[DFT-r2SCAN] TaHfC2 (space group P-3m1): softest optical mode frequency at q = 0 (negative if unstable) = 49.08 cm^-1, basal-plane ρ_e-ph at 300 K = 39.87 μΩ·cm, phonon resistivity ρ_ph parallel to c at T = 300 K = 27.95 μΩ·cm, λ = 0.792, average distance an electron travels between collisions at 300 K = 4.024 nm
[DFT-PBEsol] ordered Ga0.5Al0.5N (space group P3m1): softest optical mode frequency at q = 0 (negative if unstable) = 181.0 cm^-1, κ_l,avg (300 K) = 169.6 W/m-K, lattice contribution to the thermal conductivity normal to the c axis at 300 K = 195.0 W/m-K, c-axis κ_lat at 300 K = 118.7 W/m-K, mean κ_lat of the monoisotopic crystal at T = 300 K = 182.3 W/m-K
[DFT-PBEsol] ZrPtGe (space group F-43m): softest optical mode frequency at q = 0 (negative if unstable) = 177.2 cm^-1, direction-averaged optical dielectric constant = 17.29, orientationally averaged refractive index in the long-wavelength limit = 4.158, Δn (n_e − n_o) = 0.000
[DFT (LDA)] Al3NP2 (space group P3m1): softest optical mode frequency at q = 0 (negative if unstable) = 88.16 cm^-1
[DFT-PBEsol] calcite-type AlBO3: softest optical mode frequency at q = 0 (negative if unstable) = 314.1 cm^-1, κ_l,avg (300 K) = 41.92 W/m-K, lattice contribution to the thermal conductivity normal to the c axis at 300 K = 42.94 W/m-K, c-axis κ_lat at 300 K = 39.87 W/m-K, mean κ_lat of the monoisotopic crystal at T = 300 K = 42.51 W/m-K
[PET-OMat-S (machine-learned potential)] TaTiCo6 (space group P-6m2): softest optical mode frequency at q = 0 (negative if unstable) = 100.2 cm^-1
[PET-OMAD-S+D3(BJ) (machine-learned potential)] NaCaAs (space group P4/nmm): softest optical mode frequency at q = 0 (negative if unstable) = -42.35 cm^-1
[DFT-PBEsol] TiWC (space group R3m): softest optical mode frequency at q = 0 (negative if unstable) = 197.5 cm^-1